First-principles data

r2SCAN run on ReNaKH9 (space group Pnma) finished: heat capacity Cv at 50 K = 38 J/(mol K), heat capacity Cv at 100 K = 70 J/(mol K), heat capacity Cv at 200 K = 102 J/(mol K), heat capacity Cv at 298 K = 132 J/(mol K), heat capacity Cv at 600 K = 200 J/(mol K), heat capacity Cv at 1000 K = 248 J/(mol K)
r²SCAN+U run on CrWF6 (space group R-3) finished: heat capacity Cv at 50 K = 28.8 J/(mol K), heat capacity Cv at 100 K = 76.0 J/(mol K), heat capacity Cv at 200 K = 134.4 J/(mol K), heat capacity Cv at 298 K = 162.4 J/(mol K), heat capacity Cv at 600 K = 188.8 J/(mol K), heat capacity Cv at 1000 K = 195.2 J/(mol K)